K8H3Br4Cl [R-3m]
functional: r2SCAN+rVV10
electron mass (in the ab plane): 0.61 m_e
electron mass (along c): 0.57 m_e

CrFeAg₂O₄ [P3̄m1, no. 164]
functional: r2SCAN+U
electron mass (in the ab plane): 2.5 m_e
electron mass (along c): 0.38 m_e

BaGe2Br6 [C2/m]
functional: r2SCAN+rVV10
electron mass (along b): 0.094 m_e
electron mass (along a): 4.1 m_e

Cr₂ScRbO₈ [P3̄m1, no. 164]
functional: r²SCAN
electron mass (in the ab plane): 1.5 m_e
electron mass (along c): 4.9 m_e

Ta₄OTe₉I₄ [C2/c, no. 15]
functional: r2SCAN+rVV10
electron mass (at 2° from a): 1.8 m_e
electron mass (along b): 2.0 m_e
electron mass (at 2° from the normal to the ab plane): 22 m_e

Rb₆PoO₆ [R3̄, no. 148]
functional: r²SCAN
electron mass (in the ab plane): 0.55 m_e
electron mass (along c): 0.56 m_e

BiLaNa₂Te₄ [P2/m, no. 10]
functional: r2SCAN+rVV10
electron mass (along b): 0.15 m_e
electron mass (at 4° from a): 0.29 m_e
electron mass (at 4° from the normal to the ab plane): 0.83 m_e

V₃Nb₂Cu₁₅Se₂₀ [P4̄2m, no. 111]
functional: r²SCAN
electron mass (in the ab plane): 1.8 m_e

K₅TlCO₃Se₃ [P1̄, no. 2]
functional: r²SCAN
electron mass (at 2° from b): 0.60 m_e
electron mass (at 15° from [10−1]): 0.77 m_e
electron mass (at 25° from the normal to the bc plane): 1.1 m_e

Ba2ThMg2Bi4 [C2/m]
functional: r2SCAN+rVV10
electron mass (along b): 0.16 m_e
electron mass (at 6° from c): 0.25 m_e
electron mass (at 6° from the normal to the bc plane): 1.9 m_e

C₂₂H₂₀Mn₂N₄O₁₂P₂ [P1̄, no. 2]
functional: r2SCAN+rVV10
electron mass (at 20° from the normal to the bc plane): 4.6 m_e

CrGa₂InS₆ [C2/c, no. 15]
functional: r²SCAN
electron mass (at 5° from a): 1.4 m_e
electron mass (along b): 1.7 m_e
electron mass (at 5° from the normal to the ab plane): 13 m_e

K3Tl3MgBr8 [R-3m]
functional: r2SCAN+rVV10
electron mass (in the ab plane): 1.2 m_e
electron mass (along c): 0.77 m_e

C10H8Cl3N3OS [P-1]
functional: r2SCAN+rVV10
electron mass (at 19° from [1−10]): 2.2 m_e
electron mass (at 10° from [110]): 4.8 m_e

YLaCl₆ [R3̄, no. 148]
functional: r2SCAN+rVV10
electron mass (in the ab plane): 27 m_e
electron mass (along c): 22 m_e

NpLa₃O₆Cl₃ [P6₃/m, no. 176]
functional: r²SCAN
electron mass (in the ab plane): 20 m_e
electron mass (along c): 1.6 m_e